Calculations on a Zn-for-Mg substitution (site 5 of 5) in monoclinic Mg₅In (#5) (on 1 of 50 sublattice sites) with TM yield a density of states within about 0.4 eV of the Fermi level of 0.409 states/eV per atom. With GAM, we obtain for FeCoNi2 (P4/mmm) a density of states within about 0.4 eV of the Fermi level of 0.860 states/eV per atom, a spin polarisation near the Fermi level of -69.10 % and a largest spin moment on one atom of 2.999 μB. With DFT-HSE06, we obtain for a neutral Pd vacancy defect (next to 12 Pd) in cubic CaPd₇ (#225) (32-atom supercell) a density of states within about 0.4 eV of the Fermi level of 0.769 states/eV per atom. With HISS, we obtain for orthorhombic Y₂ScZn₆Al₆ (#69) (uniaxial [001] strain of +2.4%, laterally clamped) a density of states within about 0.4 eV of the Fermi level of 0.218 states/eV per atom, an energy relative to the unstrained cell of 5.433 meV/atom and a uniaxial stress, positive in tension of 3.795 GPa.